Computed values

Crystal, Symmetry, Functional, Result
AuMn4Ta, F-43m, MACE-MPA-0 (machine-learned potential), volume of the conventional unit cell 314.7 Å³; number of formula units Z 4
TaNbW2S8, Pmm2, GFN1-xTB (tight binding), unit cell volume (12 atoms) 199.3 Å³; volume per atom 16.61 Å³
Nb3TaTi2, P-1, r2SCAN, volume of the conventional unit cell 212.3 Å³; number of formula units Z 2; volume per atom 17.69 Å³
SiN2O7, P63/m, PBEsol, conventional cell volume 194.6 Å³; number of atoms in the cell 20
Ag2PdY3, P4/mmm, r2SCAN-L, cell volume V (6 atoms) 138.9 Å³
Ga3Te4, C2/m, PET-OMat-S (machine-learned potential), unit-cell volume (14 atoms) 430.1 Å³
Al3GaN4, P-43m, LAK, unit cell volume 86.49 Å³; number of formula units Z 1
SnSi3, P-4m2, HSE06, volume of the conventional unit cell 93.13 Å³; number of formula units Z 1
HoZrS2, R-3m, PBE, unit cell volume (hexagonal axes) 230.3 Å³; number of formula units Z 3
BrF5, Cmc21, HSE06+D3, volume of the conventional unit cell (24 atoms) 384.0 Å³; volume per atom 16.00 Å³
Ni5Sc4Ca, P4/mmm, SevenNet-0 (machine-learned potential), volume of the conventional unit cell 167.8 Å³; number of atoms in the cell 10
Ni3P, I-4, HSE06+D3, unit-cell volume 330.9 Å³; number of atoms in the cell 32
CaCu4Ge2, R-3m, r2SCAN, cell volume (hexagonal axes) 335.8 Å³; number of atoms in the cell 21; volume per atom 15.99 Å³
AlZnZr2, Cmmm, PET-OMAD-S (machine-learned potential), cell volume 146.3 Å³; number of formula units Z 2; volume per atom 18.29 Å³
YGaMoO6, P-6c2, r2SCAN, unit cell volume (Z = 2) 219.6 Å³
C15 HfW2, Fd-3m, PET-OMAD-S (machine-learned potential), volume of the conventional unit cell 429.9 Å³; number of formula units Z 8; volume per atom 17.91 Å³